DFT results

[VASP (r²SCAN) with the Fermi model] heavily gallium-doped germanium layer (1×10²⁰ cm⁻³, starting thickness 30 nm) on phosphorus-doped material (1×10¹⁷ cm⁻³) after a 20 s hold at 700 °C: activated dopant concentration at the surface = 10.0 10¹⁹ cm⁻³